GFN1-xTB (tight binding) gives monoclinic S3 Zr1 (space group P21/m, #11) (remark: doubtful: it relaxed to a cell whose proportions differ from the given one's by over 8%) a unit cell volume (Z = 2) of 151.8 Å³ and a volume per atom of 18.97 Å³. rVV10 gives monoclinic Ge2 Pb1 S2 Se2 Sn1 (space group Pm, #6) a unit cell volume (8 atoms) of 204.5 Å³. PBEsol predicts that tetragonal Al2 Ga1 Pb1 Pt12 (space group I4/mmm, #139) has a unit cell volume (Z = 2) of 485.2 Å³ and a volume per atom of 15.16 Å³. r2SCAN gives tetragonal Ag1 B1 I4 (space group P-42c, #112) a volume of the unit cell of 459.7 Å³ and a number of formula units Z of 2. PET-OMat-S (machine-learned potential) predicts that PdTa2O6 (space group P42/mnm) has a volume of the conventional unit cell of 223.4 Å³ and a number of atoms in the cell of 18. HSE06+D3 predicts that monoclinic C1 F6 O1 (space group P21, #4) has a conventional cell volume of 261.6 Å³ and a number of atoms in the cell of 16. PBEsol predicts that tetragonal Br1 Cl2 Na3 (space group I4/mmm, #139) has a cell volume V of 279.5 Å³, a number of formula units Z of 2 and a volume per atom of 23.29 Å³. vdW-DF-cx gives trigonal Ga2 In1 N3 (space group P3m1, #156) a volume of the conventional unit cell (Z = 1) of 78.58 Å³ and a volume per atom of 13.10 Å³. r2SCAN predicts that Pd (space group Fm-3m) has a unit cell volume (4 atoms) of 59.85 Å³. r2SCAN+rVV10 gives tetragonal Li2 Sn1 Te4 Tl2 (space group P42/mcm, #132) a unit cell volume of 594.0 Å³, a number of atoms in the cell of 18 and a volume per atom of 33.00 Å³. r2SCAN predicts that rhombohedral Ba1 Ir1 Mg1 Sr1 (space group R3m, #160) has a unit cell volume (hexagonal axes) of 449.6 Å³ and a number of atoms in the cell of 12. r2SCAN predicts that orthorhombic Co1 H5 Na1 Rb1 (space group Pmmm, #47) has a volume of the conventional unit cell (Z = 1) of 102.6 Å³. MACE-MPA-0 (machine-learned potential) predicts that cubic Fe3 Mn1 Te4 (space group P-43m, #215) (remark: not the ground state) has a volume of the unit cell of 196.8 Å³, a number of formula units Z of 1 and a volume per atom of 24.60 Å³. PET-MAD-S 1.6 (machine-learned potential) predicts that orthorhombic Al2 In1 N5 Sc2 (space group Immm, #71) has a unit cell volume of 209.2 Å³ and a number of atoms in the cell of 20. r2SCAN gives trigonal Hf1 N3 Nb1 V1 (space group P312, #149) a unit cell volume (12 atoms) of 129.8 Å³. r2SCAN gives cubic La6 Ni6 P17 (space group I-43m, #217) a volume of the unit cell (58 atoms) of 1060 Å³.